Compound, Symmetry, System, Functional, Remark, Energy of defect formation with the Fermi level at the gap centre [eV]
InAgS2, R-3m, "S monovacancy, in the growth that favours it most", r2SCAN with HSE06 band edges, further charges may be stable, 0.82